First-principles data

PBE predicts that ZrNiGe (space group Pnma, No. 62) has a unit-cell volume (12 atoms) of 189.1 Å³ and a volume per atom of 15.76 Å³. r2SCAN predicts that BaPb3O4 (space group P-62c, No. 190) has a unit-cell volume (Z = 2) of 336.2 Å³. r2SCAN gives SrMgPdGa (space group R3m, No. 160) a unit-cell volume (hexagonal axes) of 297.6 Å³ and a number of atoms in the cell of 12. r2SCAN+SOC gives AuLiF6 (space group R-3, No. 148) a unit-cell volume (hexagonal axes) of 291.5 Å³, a number of atoms in the cell of 24 and a volume per atom of 12.15 Å³. MACE-MPA-0 (machine-learned potential) predicts that LaScB4C4 (space group P4/m) has a unit-cell volume of 102.8 Å³, a number of atoms in the cell of 10 and a volume per atom of 10.28 Å³. PET-MAD-S 1.6 (machine-learned potential) gives CsRbHCl (space group R3m, No. 160) a unit-cell volume (hexagonal axes) of 414.8 Å³, a number of atoms in the cell of 12 and a volume per atom of 34.56 Å³. r2SCAN gives NaTl2ScF6 (space group Fm-3m, No. 225) a unit-cell volume (Z = 4) of 630.4 Å³ and a volume per atom of 15.76 Å³. r2SCAN gives Fe13Sn3 (space group Pm-3m, No. 221) a unit-cell volume (16 atoms) of 213.1 Å³.